Simulation summary

According to LDA, tetragonal NbAu$_4$ (I4/m) has a unit cell volume of 166.3 Å³ and a number of formula units Z of 2.
At the r²SCAN level, monoclinic Cu$_{11}$Zn$_3$GeS$_{15}$ (Cm) shows a cell volume V of 1075 Å³ and a number of formula units Z of 2.